{"compound": "Ti2NbCu6Al3", "space_group": "P4/mmm", "system": "-0.5% biaxial strain in the (001) plane", "method": "PBEsol+DMFT", "γ [mJ/(mol K²)]": 29.02}
{"compound": "Ba2SrIn2O6", "space_group": "#139", "method": "r²SCAN", "vib. entropy (50 K) [J/(mol K)]": 32, "vib. entropy (100 K) [J/(mol K)]": 102, "vib. entropy (200 K) [J/(mol K)]": 224, "vib. entropy (298 K) [J/(mol K)]": 314, "vib. entropy (600 K) [J/(mol K)]": 491, "vib. entropy (1000 K) [J/(mol K)]": 627}
{"compound": "SrRhZnIn", "space_group": "R3m", "method": "r²SCAN", "convex hull distance ΔE_hull [meV per atom]": 86, "cohesive energy per atom [eV per atom]": 3.21, "electronic DOS g(EF) [per eV per atom]": 0.75, "bare linear specific-heat coefficient γb [mJ/(mol K²)]": 7.12, "density [g cm⁻³]": 6.33}
{"compound": "Pd6InSb", "space_group": "#187", "method": "r²SCAN", "convex hull distance ΔE_hull [meV per atom]": 27, "cohesive energy per atom [eV per atom]": 4.13, "electronic DOS g(EF) [per eV per atom]": 0.34, "bare linear specific-heat coefficient γb [mJ/(mol K²)]": 6.48, "density [g cm⁻³]": 11.32, "heat of formation with spin-orbit effects included [eV per atom]": -0.432}
{"compound": "TeO3", "space_group": "Pnma", "method": "r²SCAN", "vib. entropy (50 K) [J/(mol K)]": 2.0, "vib. entropy (100 K) [J/(mol K)]": 11.6, "vib. entropy (200 K) [J/(mol K)]": 38.8, "vib. entropy (298 K) [J/(mol K)]": 64.0, "vib. entropy (600 K) [J/(mol K)]": 121.2, "vib. entropy (1000 K) [J/(mol K)]": 169.2, "observed": "TeO3 (R-3c): standard entropy = 63.48 J/(mol K) (298 K)"}
{"compound": "silicon ditelluride (SiTe2)", "space_group": "#122", "method": "r²SCAN", "αV/3 (300 K) [ppm/K]": 9.187, "average Grüneisen parameter at room temperature": 0.425, "heat capacity Cp at room temperature [J/(mol K)]": 69.24, "S(298.15 K) [J/(mol K)]": 119.19}
{"compound": "SrIn2Sn2", "space_group": "#139", "method": "r²SCAN", "convex hull distance ΔE_hull [meV per atom]": 97, "cohesive energy per atom [eV per atom]": 2.91, "electronic DOS g(EF) [per eV per atom]": 0.45, "bare linear specific-heat coefficient γb [mJ/(mol K²)]": 5.35, "density [g cm⁻³]": 5.98, "heat of formation with spin-orbit effects included [eV per atom]": -0.293}
{"compound": "Sr2La2O5", "space_group": "#64", "method": "r2SCAN, harmonic, at constant volume", "harmonic vibrational heat capacity at 298 K calculated with r2SCAN [J/(mol K)]": 198.0}